Calculated properties

crystal & space group & case & theory & remark & result \\
\hline
Sr3ZnNb2O9 & P-3m1, no. 164 & - & r2SCAN & - & shear modulus 67 GPa; Young's modulus 175 GPa \\
LaY3Rh3PtSbTe3 & R3m & temperature: 600, bands: hse06, carriers: holes, doping: 19 & strained cells' stresses (r2SCAN+rVV10) & - & longitudinal modulus, as AMSET was given it 163 GPa \\
InGaZnO4 & P2/m & Li on Zn's site next to interstitial F, an ordered alloy & PBE0 & Li_Zn–F_i(0) can rearrange into a lower defect; Li_Zn–F_i can rearrange into a lower defect & transition level above valence band (+1/0) 0.63 eV; transition level above valence band (0/-1) 1.33 eV \\
RbCoPu2S4 & Cmcm & - & r2SCAN & - & band centre from the Fermi level (filled shells, Pu 5f) -1.00 eV; electrons per atom (filled shells, S 3p) 4.7; band centre from the Fermi level (filled shells, S 3p) -3.78 eV \\